{"compound": "RbK2P", "space_group": "No. 225", "system": "temperature: 600, carriers: holes, doping: 21", "method": "r²SCAN", "share of polar phonons in the pure crystal's scattering of holes at 600 K [%]": 88, "holes' deformation potential [eV]": 1.5, "electronic permittivity, as AMSET was given it": 5.3}